First-principles data

compound & symmetry & functional & remark & result \\
\hline
triclinic Cu3Si4O10(OH)2·H2O & P1 & r2SCAN+U+rVV10 & - & cell volume V 236.9 Å³; number of atoms in the cell 24; volume per atom 9.870 Å³ \\
Fe2TiO5 & Cmcm & MACE-MPA-0 (machine-learned potential) & not the ground state & cell volume V 381.9 Å³; number of formula units Z 4 \\
HfZrCN & R3m & PBEsol & - & cell volume V (hexagonal axes) 145.3 Å³; number of atoms in the cell 12 \\
orthorhombic CuAuO & Cmcm & SOGGA11 & - & cell volume V (12 atoms) 186.8 Å³ \\
tetragonal TaBiBa2O6 & I4/m & CHGNet 0.3.0 (machine-learned potential) & - & cell volume V (Z = 2) 325.8 Å³ \\
Ti3GeO8 & P-4m2 & PET-OMAD-S (machine-learned potential) & - & cell volume V (Z = 1) 279.8 Å³; volume per atom 23.32 Å³ \\
orthorhombic boron phosphide & Fmm2 & r2SCAN+rVV10 & - & cell volume V 133.4 Å³; number of formula units Z 4 \\
monoclinic AlCu3Ba2 & Cm & PBEsol & - & cell volume V 290.0 Å³; number of formula units Z 2 \\
rhombohedral InRbCs2Cl6 & R3 & r2SCAN+rVV10 & - & cell volume V (hexagonal axes) 1050 Å³; number of atoms in the cell 30 \\
orthorhombic Pb4Zn4CoY2 & Pmm2 & PBE & - & cell volume V 246.4 Å³; number of formula units Z 1; volume per atom 22.40 Å³ \\
wurtzite GaSb & P63mc & RPBE & - & cell volume V 126.1 Å³; number of atoms in the cell 4; volume per atom 31.53 Å³ \\
orthorhombic Ga2GeO5 & Cmcm & r2SCAN & - & cell volume V (Z = 4) 342.0 Å³ \\
triclinic In2SiS5 & P1 & r2SCAN+rVV10 & - & cell volume V (64 atoms) 1509 Å³; volume per atom 23.58 Å³ \\
tetragonal AlCeSrO4 & I4mm & PBEsol & - & cell volume V 170.5 Å³; number of formula units Z 2 \\
rhombohedral Co5Te6 & R-3 & LDA & - & cell volume V (hexagonal axes) 598.9 Å³; number of atoms in the cell 33 \\
monoclinic RuNbS4 & Pm & r2SCAN+rVV10 & - & cell volume V 227.9 Å³; number of formula units Z 2; volume per atom 18.99 Å³ \\
CaMn2Al2 & Immm & r2SCAN & - & cell volume V 195.1 Å³; number of atoms in the cell 10; volume per atom 19.51 Å³ \\
tetragonal GaInCu2Pd4 & I4/mmm & PET-OMat-S (machine-learned potential) & - & cell volume V 239.8 Å³; number of formula units Z 2 \\
monoclinic Al18Ni9FeMn8 & C2/m & r2SCAN & - & cell volume V 912.2 Å³; number of formula units Z 2; volume per atom 12.67 Å³ \\
Ca3Ag3Zn8 & Immm & r2SCAN & - & cell volume V 528.1 Å³; number of formula units Z 2 \\
orthorhombic Al8SrBa3 & Pmm2 & r2SCAN & - & cell volume V 321.4 Å³; number of formula units Z 1 \\
Sc2InAlN4 & C2/m & PBE & - & cell volume V 178.8 Å³; number of formula units Z 2 \\
skutterudite IrP3 & Im-3 & r2SCAN & - & cell volume V (32 atoms) 520.3 Å³ \\
Mo5Cu2 & C2/m & r2SCAN & - & cell volume V (Z = 2) 206.5 Å³ \\
tetragonal Pd4GeSi & P4/mmm & HISS & - & cell volume V 94.23 Å³; number of formula units Z 1 \\
hexagonal MoZr2B6 & P6/mmm & PBEsol & - & cell volume V 85.95 Å³; number of atoms in the cell 9 \\
tetragonal Ga3Os & P42/mnm & SevenNet-l3i5 (machine-learned potential) & - & cell volume V 293.9 Å³; number of atoms in the cell 16; volume per atom 18.37 Å³ \\
rhombohedral Al2Bi2Ca3O3 & R32 & r2SCAN & - & cell volume V (hexagonal axes, Z = 3) 662.7 Å³ \\
rhombohedral Fe3Ti2As2 & R3m & PBEsol & - & cell volume V (hexagonal axes) 266.6 Å³; number of atoms in the cell 21; volume per atom 12.69 Å³ \\
tetragonal sodium tantalum chloride & P42/m & r2SCAN+rVV10 & - & cell volume V (16 atoms) 412.2 Å³ \\
orthorhombic Nb2CeO6 & Pnma & r2SCAN+U & - & cell volume V 467.6 Å³; number of formula units Z 4 \\
Ca4Zr4N7 & R3m & r2SCAN & - & cell volume V (hexagonal axes, Z = 3) 640.8 Å³; volume per atom 14.24 Å³ \\